DFT results

crystal	space group	system	method	remark	electron effective mass [m_e]
orthorhombic Au2 Ba1 Si1 Te4	I222, orthorhombic	-	HSE06	-	0.36
cubic F6 Mn1 Ti1	Fm$\bar{3}$m, cubic	-	HISS	doubtful	3.83
orthorhombic La2 S2 Se1	Cmc2$_{1}$, orthorhombic	-	r2SCAN+rVV10	-	0.46
NaAgPuCl6	P-31c	-	r2SCAN+rVV10	-	29.00
NaNi3O6	C2/m	-	r2SCAN+U	-	2.30
rhombohedral Ag1 O2 Y1	R$\bar{3}$m, rhombohedral	-	r2SCAN	-	0.65
monoclinic Ga1 Li2 O4 Rh1	P2/m, monoclinic	-	r2SCAN+D3(BJ)-ATM	-	1.06
orthorhombic Cd1 Hg2 S1 Se2	Imm2, orthorhombic	-	LAK	doubtful: the gap is so narrow that the bands may be inverted	0.03
KLiCrO4	I-4	-1% biaxial strain in the (001) plane	MGGAC	doubtful	5.27
tetragonal H1 Na1 Te1	P4/nmm, tetragonal	-	LDA (VWN)	-	0.35
monoclinic Cd1 Mg1 S2 Se1 Zn1	Cc, monoclinic	-	PBEsol	-	0.17
LaNbVO6	C2	-	r2SCAN+U	-	17.00
monoclinic Ba8 Bi4 O17	Cm, monoclinic	-	r2SCAN	-	1.70
triclinic Cu9 La20 O40	P$\bar{1}$, triclinic	-	r2SCAN	-	5.20
YCuSnSe3	P21/m	-	r2SCAN	-	0.58
monoclinic ordered AlSb$_{0.6}$As$_{0.4}$	C2, monoclinic	-	PBEsol	doubtful	0.32